Calculated properties

r2SCAN meta-GGA predicts that Co₂Ge₂Tm (I4/mmm) (remark: metallic, and in good metals electrons carry most of the heat) has an electronic thermal conductivity by Wiedemann Franz at 300 K (PBEsol) of 42 W/(m K), a bulk over shear modulus of 1.44, a longitudinal sound speed of 4.91 km/s, a transverse sound speed of 2.95 km/s, a mean sound speed of 3.26 km/s, a Debye temperature of 391 K and a minimum lattice thermal conductivity of 0.98 W/(m K).
r2SCAN meta-GGA gives BaSr (Cmmm) (remark: metallic, and in good metals electrons carry most of the heat) an electronic thermal conductivity by Wiedemann Franz at 300 K of 24 W/(m K), a bulk over shear modulus of 1.70, a longitudinal sound speed of 2.47 km/s, a transverse sound speed of 1.42 km/s, a mean sound speed of 1.58 km/s, a Debye temperature of 119 K and a minimum lattice thermal conductivity of 0.19 W/(m K).
r2SCAN meta-GGA predicts that MoV (Pm-3m) (remark: metallic, and in good metals electrons carry most of the heat) has an electronic thermal conductivity by Wiedemann Franz at 300 K of 130 W/(m K), a bulk over shear modulus of 3.62, a longitudinal sound speed of 6.18 km/s, a transverse sound speed of 2.78 km/s, a mean sound speed of 3.13 km/s, a Debye temperature of 384 K and a minimum lattice thermal conductivity of 1.1 W/(m K).
r2SCAN meta-GGA gives MnNb₃S₆ (P6₃22) (remark: metallic, and in good metals electrons carry most of the heat) an electronic thermal conductivity by Wiedemann Franz at 300 K (PBEsol) of 8.3 W/(m K), a bulk over shear modulus of 1.45, a longitudinal sound speed of 5.53 km/s, a transverse sound speed of 3.31 km/s, a mean sound speed of 3.66 km/s, a Debye temperature of 413 K and a minimum lattice thermal conductivity of 0.97 W/(m K).
r2SCAN meta-GGA predicts that Cu₂Ga₂ScY (P-3m1) (remark: metallic, and in good metals electrons carry most of the heat) has an electronic thermal conductivity by Wiedemann Franz at 300 K (PBEsol) of 28 W/(m K), a bulk over shear modulus of 1.52, a longitudinal sound speed of 5.38 km/s, a transverse sound speed of 3.19 km/s, a mean sound speed of 3.53 km/s, a Debye temperature of 403 K and a minimum lattice thermal conductivity of 0.96 W/(m K).
r2SCAN meta-GGA gives InPd₅Te (P4/mmm) (remark: metallic, and in good metals electrons carry most of the heat) an electronic thermal conductivity by Wiedemann Franz at 300 K of 28 W/(m K), a bulk over shear modulus of 3.67, a longitudinal sound speed of 4.24 km/s, a transverse sound speed of 1.90 km/s, a mean sound speed of 2.14 km/s, a Debye temperature of 245 K and a minimum lattice thermal conductivity of 0.66 W/(m K).
r2SCAN meta-GGA predicts that GaNZr₂ (R-3m) (remark: metallic, and in good metals electrons carry most of the heat) has an electronic thermal conductivity by Wiedemann Franz at 300 K (PBEsol) of 25 W/(m K), a bulk over shear modulus of 1.84, a longitudinal sound speed of 6.18 km/s, a transverse sound speed of 3.47 km/s, a mean sound speed of 3.86 km/s, a Debye temperature of 456 K and a minimum lattice thermal conductivity of 1.1 W/(m K).
r2SCAN+rVV10 gives BaCaGaPd (R3m) (remark: metallic, and in good metals electrons carry most of the heat) an electronic thermal conductivity by Wiedemann Franz at 300 K (r2SCAN) of 10 W/(m K), a bulk over shear modulus of 4.57, a longitudinal sound speed of 2.58 km/s, a transverse sound speed of 1.06 km/s, a mean sound speed of 1.20 km/s, a Debye temperature of 112 K and a minimum lattice thermal conductivity of 0.26 W/(m K).
r2SCAN meta-GGA predicts that PtRu₅ (P-62m) (remark: metallic, and in good metals electrons carry most of the heat) has an electronic thermal conductivity by Wiedemann Franz at 300 K of 43 W/(m K), a bulk over shear modulus of 1.89, a longitudinal sound speed of 6.32 km/s, a transverse sound speed of 3.52 km/s, a mean sound speed of 3.92 km/s, a Debye temperature of 487 K and a minimum lattice thermal conductivity of 1.3 W/(m K).
r2SCAN meta-GGA predicts that AsPd₅Zr (P4/mmm) (remark: metallic, and in good metals electrons carry most of the heat) has an electronic thermal conductivity by Wiedemann Franz at 300 K of 24 W/(m K), a bulk over shear modulus of 3.24, a longitudinal sound speed of 4.81 km/s, a transverse sound speed of 2.25 km/s, a mean sound speed of 2.53 km/s, a Debye temperature of 297 K and a minimum lattice thermal conductivity of 0.80 W/(m K).
r2SCAN meta-GGA gives AgGaSc (Imm2) (remark: metallic, and in good metals electrons carry most of the heat) an electronic thermal conductivity by Wiedemann Franz at 300 K of 31 W/(m K), a bulk over shear modulus of 1.87, a longitudinal sound speed of 4.90 km/s, a transverse sound speed of 2.74 km/s, a mean sound speed of 3.05 km/s, a Debye temperature of 343 K and a minimum lattice thermal conductivity of 0.83 W/(m K).
r2SCAN meta-GGA predicts that Hf₂PdSb₃ (P-4m2) (remark: metallic, and in good metals electrons carry most of the heat) has an electronic thermal conductivity by Wiedemann Franz at 300 K of 17 W/(m K), a bulk over shear modulus of 2.84, a longitudinal sound speed of 3.95 km/s, a transverse sound speed of 1.94 km/s, a mean sound speed of 2.17 km/s, a Debye temperature of 231 K and a minimum lattice thermal conductivity of 0.55 W/(m K).
r2SCAN meta-GGA predicts that B₄MoNbW₂ (Amm2) (remark: metallic, and in good metals electrons carry most of the heat) has an electronic thermal conductivity by Wiedemann Franz at 300 K of 48 W/(m K), a bulk over shear modulus of 1.56, a longitudinal sound speed of 7.18 km/s, a transverse sound speed of 4.22 km/s, a mean sound speed of 4.68 km/s, a Debye temperature of 635 K and a minimum lattice thermal conductivity of 1.8 W/(m K).
r2SCAN meta-GGA gives CaGe₂PdRh (I-4m2) (remark: metallic, and in good metals electrons carry most of the heat) an electronic thermal conductivity by Wiedemann Franz at 300 K of 29 W/(m K), a bulk over shear modulus of 2.51, a longitudinal sound speed of 4.72 km/s, a transverse sound speed of 2.41 km/s, a mean sound speed of 2.70 km/s, a Debye temperature of 305 K and a minimum lattice thermal conductivity of 0.77 W/(m K).
r2SCAN meta-GGA gives Rh₄SrY (F-43m) (remark: metallic, and in good metals electrons carry most of the heat) an electronic thermal conductivity by Wiedemann Franz at 300 K of 29 W/(m K), a bulk over shear modulus of 2.72, a longitudinal sound speed of 4.87 km/s, a transverse sound speed of 2.42 km/s, a mean sound speed of 2.72 km/s, a Debye temperature of 307 K and a minimum lattice thermal conductivity of 0.78 W/(m K).
r2SCAN meta-GGA predicts that AlMg₄Sn (P4/mmm) (remark: metallic, and in good metals electrons carry most of the heat) has an electronic thermal conductivity by Wiedemann Franz at 300 K of 48 W/(m K), a bulk over shear modulus of 1.68, a longitudinal sound speed of 5.39 km/s, a transverse sound speed of 3.11 km/s, a mean sound speed of 3.45 km/s, a Debye temperature of 351 K and a minimum lattice thermal conductivity of 0.75 W/(m K).